Formula & Symmetry & Theory & Volume of the unit cell (Z = 4) [Å³] & Volume per atom [Å³] \\
\hline
Ta$_3$MoRh$_2$Co$_2$ & Fmm2 & r2SCAN & 463.5 & 14.49 \\